Simulation summary

CdZr in P4/nmm / LAK / unit cell volume (4 atoms): 93.66 Å³
ZnO in P4/nmm / DFT-LDA (remark: doubtful: it relaxed to a cell whose proportions differ from the given one's by over 8%) / unit cell volume (Z = 2): 41.48 Å³ / volume per atom: 10.37 Å³
cubic Sn2Au in Fm-3m / SevenNet-0 (machine-learned potential) / unit cell volume (Z = 4): 317.9 Å³
rhombohedral ordered Rb0.25K0.75Cu3Se2 in R-3m / r2SCAN meta-GGA / unit cell volume (hexagonal axes, 72 atoms): 1749 Å³
rhombohedral TlScB2O6 in R-3 / r2SCAN meta-GGA / unit cell volume (hexagonal axes): 322.2 Å³ / number of atoms in the cell: 30
orthorhombic GeTi2VO8 in Cmm2 / GGA-PBE / unit cell volume: 246.8 Å³ / number of formula units Z: 2
CaPdRuSiGe in C2221 / r2SCAN meta-GGA / unit cell volume: 349.9 Å³ / number of atoms in the cell: 20 / volume per atom: 17.50 Å³
orthorhombic Na3BaCa2Sb2Bi in Amm2 / r2SCAN meta-GGA / unit cell volume (Z = 2): 567.1 Å³
rhombohedral GaCuNiLa in R3m / vdW-DF-cx / unit cell volume (hexagonal axes): 221.1 Å³ / number of atoms in the cell: 12
monoclinic Al2InN3 in Cm / SevenNet-l3i5 (machine-learned potential) / unit cell volume: 295.4 Å³ / number of formula units Z: 4 / volume per atom: 12.31 Å³
trigonal ordered ScMg0.5Zn1.5 in P-3m1 / r2SCAN meta-GGA / unit cell volume: 214.2 Å³ / number of atoms in the cell: 12
cubic CrY in Pm-3m / r2SCAN meta-GGA / unit cell volume: 48.64 Å³ / number of formula units Z: 1
Mo2MnFeB3 in Cmcm / r2SCAN meta-GGA / unit cell volume (Z = 4): 278.9 Å³ / volume per atom: 9.960 Å³
tetragonal Al4Pt2RhMo in P4mm / SOGGA11 / unit cell volume (8 atoms): 115.1 Å³ / volume per atom: 14.39 Å³
tetragonal Ta3GaN6 in I4_1/amd / r2SCAN meta-GGA / unit cell volume (Z = 8): 989.6 Å³
hexagonal CaBaSe2 in P6_3/mmc / HSE12+SOC / unit cell volume: 246.4 Å³ / number of formula units Z: 2
LiHgBi in F-43m / r2SCAN+rVV10 / unit cell volume: 311.2 Å³ / number of formula units Z: 4
rhombohedral AuCs2Cl in R3m / HSE06 hybrid DFT / unit cell volume (hexagonal axes, Z = 3): 565.4 Å³
A15 Mo3Al in Pm-3n / r2SCAN meta-GGA / unit cell volume (8 atoms): 121.0 Å³
trigonal ZrSnS2Se2 in P3m1 / optB88-vdW / unit cell volume: 151.2 Å³ / number of formula units Z: 1
triclinic In3AlScYTe6 in P1 / PET-OMat-S (machine-learned potential) / unit cell volume (Z = 2): 777.9 Å³
CdZn3S4 in P-43m / r2SCAN meta-GGA / unit cell volume: 167.4 Å³ / number of formula units Z: 1
tetragonal Ag2KSbSe4 in I-42m / BEEF-vdW / unit cell volume (16 atoms): 492.5 Å³
rhombohedral CuCNTe in R3m / PBEsol+D3(BJ) / unit cell volume (hexagonal axes, 12 atoms): 263.8 Å³ / volume per atom: 21.98 Å³